Computed values

Calculations on Hf$_{2}$TiRh [P4/mmm] with r2SCAN meta-GGA yield a real part of the dielectric function at 633 nm of -7.0 and an imaginary permittivity ε″ at 633 nm of 18.